crystal	symmetry	functional	result
VMn$_2$H$_6$	Immm	DFT (r2SCAN)	volume of the conventional unit cell 124.6 Å³; number of atoms in the cell 18; volume per atom 6.920 Å³
HgZn$_3$Se$_4$	P3m1	DFT (PBEsol)	volume of the conventional unit cell (8 atoms) 190.9 Å³